First-principles data

compound, symmetry, method, remark, result
rhombohedral Sb₆TeO₁₂, "R3̄, No. 148", r2SCAN+D3(BJ), -, volume of the unit cell (hexagonal axes) 912.2 Å³; number of atoms in the cell 57
ZrSnS2Se2, P3m1, PET-OMat-S+D3(BJ) (machine-learned potential), -, volume of the unit cell 142.6 Å³; number of formula units Z 1
tetragonal Zn₂GeO₄, "I4̄2m, No. 121", vdW-DF, -, volume of the unit cell 195.1 Å³; number of formula units Z 2; volume per atom 13.94 Å³
monoclinic Rb₂Fe₄Se₃S₃, "Pm, No. 6", r2SCAN+rVV10, -, volume of the unit cell 294.6 Å³; number of formula units Z 1
orthorhombic RhBi₃, "Pnma, No. 62", r2SCAN+D4, -, volume of the unit cell 433.4 Å³; number of formula units Z 4; volume per atom 27.09 Å³
tetragonal Ni₄Pt₁₅Cu, "P4/mmm, No. 123", r2SCAN meta-GGA, -, volume of the unit cell (20 atoms) 286.2 Å³; volume per atom 14.31 Å³
orthorhombic ordered CaS₀.₂₅Se₀.₇₅, "Cmmm, No. 65", r2SCAN meta-GGA, -, volume of the unit cell (16 atoms) 407.6 Å³
tetragonal NaIrSi₃, "I4mm, No. 107", GGA-PBE, -, volume of the unit cell (10 atoms) 170.9 Å³
Ta2Ti3Si4, P21/c, GGA-PBEsol, -, volume of the unit cell (18 atoms) 264.9 Å³; volume per atom 14.72 Å³
tetragonal EuLu₂ZnO₅, "I4/mcm, No. 140", PBE+U, -, volume of the unit cell (36 atoms) 458.6 Å³; volume per atom 12.74 Å³
orthorhombic La₂NiSi₃, "Fmmm, No. 69", r2SCAN meta-GGA, -, volume of the unit cell 1014 Å³; number of atoms in the cell 48; volume per atom 21.12 Å³
Pb2CGe, P3m1, PET-OMat-S (machine-learned potential), -, volume of the unit cell (Z = 2) 208.0 Å³; volume per atom 26.00 Å³
orthorhombic TaIrAu, "Imm2, No. 44", r2SCAN meta-GGA, -, volume of the unit cell 97.26 Å³; number of formula units Z 2
cubic MgPtAgGa, "F4̄3m, No. 216", rev-vdW-DF2, -, volume of the unit cell 260.1 Å³; number of atoms in the cell 16; volume per atom 16.26 Å³
monoclinic GaPO₄, "P2₁/c, No. 14", r2SCAN meta-GGA, -, volume of the unit cell (Z = 4) 313.4 Å³
monoclinic C₂H₃AgClN, "P2₁/m, No. 11", SevenNet-l3i5+D3(BJ) (machine-learned potential), -, volume of the unit cell 211.6 Å³; number of formula units Z 2
tetragonal Au₄Cu₂Ga, "I4/mmm, No. 139", PET-OMat-S (machine-learned potential), doubtful: it relaxed to a cell whose proportions differ from the given one's by over 8%, volume of the unit cell 237.5 Å³; number of atoms in the cell 14; volume per atom 16.96 Å³
triclinic FeW₂O₆, "P1̄, No. 2", r2SCAN+U, -, volume of the unit cell 216.0 Å³; number of atoms in the cell 18
orthorhombic Nb₂CSi, "Pmmn, No. 59", r2SCAN meta-GGA, -, volume of the unit cell 113.9 Å³; number of formula units Z 2
cubic ThSe₂, "Fm3̄m, No. 225", r2SCAN+rVV10, -, volume of the unit cell (Z = 4) 337.2 Å³; volume per atom 28.10 Å³
orthorhombic ordered W₀.₇₅Mo₀.₂₅N, "Pmm2, No. 25", GGA-PBEsol, -, volume of the unit cell 80.21 Å³; number of atoms in the cell 8
LaCO, C2/m, GGA-PBEsol, -, volume of the unit cell 201.0 Å³; number of formula units Z 4
MgSbSeSI, C2/m, DFT-LDA, -, volume of the unit cell (Z = 4) 493.3 Å³
rhombohedral VB₂, "R3̄m, No. 166", DFT-LDA, -, volume of the unit cell (hexagonal axes) 76.31 Å³; number of formula units Z 3
TiPdSi2, Pmmm, r2SCAN meta-GGA, -, volume of the unit cell 56.12 Å³; number of formula units Z 1; volume per atom 14.03 Å³
cubic Rh₃Au, "Pm3̄m, No. 221", GGA-PBEsol, -, volume of the unit cell 57.35 Å³; number of formula units Z 1
tetragonal Ta₂PdSb₃, "P4̄m2, No. 115", r2SCAN meta-GGA, -, volume of the unit cell (6 atoms) 122.0 Å³
rhombohedral Ba₃Gd₄O₉, "R3, No. 146", r2SCAN meta-GGA, -, volume of the unit cell (hexagonal axes) 850.1 Å³; number of atoms in the cell 48
hexagonal LuCuSi, "P6₃/mmc, No. 194", PET-MAD-S 1.6 (machine-learned potential), -, volume of the unit cell (6 atoms) 104.3 Å³
orthorhombic SrCaHf₂O₆, "Imm2, No. 44", DFT-LDA, -, volume of the unit cell 251.4 Å³; number of formula units Z 2
tetragonal Cd₂SSe, "P4/mmm, No. 123", revTPSS, -, volume of the unit cell 86.47 Å³; number of formula units Z 1
hexagonal Sc₂AlAs₃, "P6̄m2, No. 187", GGA-PBE, -, volume of the unit cell (Z = 1) 123.2 Å³; volume per atom 20.53 Å³